r2SCAN predicts that NbMn3Pt12 (P4/mmm) has an electron occupation of the 4d subshell per niobium atom of 4.1, an occupied Nb 4d band center relative to the Fermi level of -3.95 eV, an electron occupation of the 3d subshell per manganese atom of 5.5, an occupied Mn 3d band center relative to the Fermi level of -2.91 eV, an electron occupation of the 5d subshell per platinum atom of 9.0 and an occupied Pt 5d band center relative to the Fermi level of -3.58 eV. PBEsol+DMFT predicts that orthorhombic VAsTe (Immm) has a largest persistent d-electron local moment in the paramagnet of 0.860 Bohr magnetons, a largest unscreened (instantaneous) d-shell local moment of 2.054 Bohr magnetons and a quasiparticle mass enhancement of 1.907.